Computed values

crystal	symmetry	theory	result
Pt₂ZrS₅Se	P3m1, trigonal	r2SCAN+D3(BJ)	volume of the unit cell 182.5 Å³; number of formula units Z 1
ZnCd₃S₃Te	Cm, monoclinic	PET-MAD-S 1.6 (machine-learned potential)	volume of the unit cell 416.8 Å³; number of atoms in the cell 16
AlGa₄AsP₄	Imm2, orthorhombic	GGA-PBEsol	volume of the unit cell (20 atoms) 413.1 Å³
Cu₃YP₂	P-3m1, trigonal	HSE06	volume of the unit cell (Z = 1) 90.53 Å³; volume per atom 15.09 Å³
NiTiB₂	Cmcm, orthorhombic	r²SCAN	volume of the unit cell 145.4 Å³; number of formula units Z 4
Pd₅Si	C2/m, monoclinic	GGA-PBEsol	volume of the unit cell (12 atoms) 170.8 Å³; volume per atom 14.23 Å³
wolframite-type NbInO₄	-	GGA-PBEsol	volume of the unit cell 144.5 Å³; number of atoms in the cell 12; volume per atom 12.05 Å³
Ba2AsVN4	P4mm	r²SCAN	volume of the unit cell 127.1 Å³; number of atoms in the cell 8
SrRu2Sn2	I4/mmm	LDA	volume of the unit cell (Z = 2) 219.3 Å³
VAg₃O₄	Cmcm, orthorhombic	HSE06	volume of the unit cell (Z = 4) 513.3 Å³
ScZnKTe₃	Cmmm, orthorhombic	r²SCAN	volume of the unit cell 777.1 Å³; number of formula units Z 4
CoPS₃	C2/m, monoclinic	optB86b-vdW	volume of the unit cell (20 atoms) 348.2 Å³
Hf2GeSiO8	I-4	GGA-PBE	volume of the unit cell 245.2 Å³; number of atoms in the cell 24; volume per atom 10.22 Å³
PdLi₃	Fm-3m, cubic	r²SCAN	volume of the unit cell 231.5 Å³; number of atoms in the cell 16
LiOH·2H₂O	Pm, monoclinic	GGA-PBE	volume of the unit cell (Z = 1) 76.59 Å³; volume per atom 8.510 Å³
GeSi₃C₆	Cm, monoclinic	GGA-PBE	volume of the unit cell 198.2 Å³; number of formula units Z 2; volume per atom 9.911 Å³
Ti₃NaN₄	Pmmm, orthorhombic	r²SCAN	volume of the unit cell 78.40 Å³; number of atoms in the cell 8
HfGeO4	C2/m	GGA-PBEsol	volume of the unit cell (Z = 4) 304.4 Å³; volume per atom 12.69 Å³
Pt₄Ir	I4/m, tetragonal	LDA	volume of the unit cell (Z = 2) 145.1 Å³
CsRbAuBr	F-43m	HSE06	volume of the unit cell (Z = 4) 635.8 Å³
SnSi₄	I-4m2, tetragonal	LDA	volume of the unit cell 447.0 Å³; number of formula units Z 4; volume per atom 22.35 Å³
CdPd₂W	R-3m, rhombohedral	PET-OMAD-S (machine-learned potential)	volume of the unit cell (hexagonal axes) 189.4 Å³; number of formula units Z 3; volume per atom 15.79 Å³
AlB₃N₂P₂	Pmm2, orthorhombic	rev-vdW-DF2	volume of the unit cell (8 atoms) 104.4 Å³
Ti₂Sr₃GeO₉	P-3m1, trigonal	MACE-MPA-0 (machine-learned potential)	volume of the unit cell (Z = 1) 178.8 Å³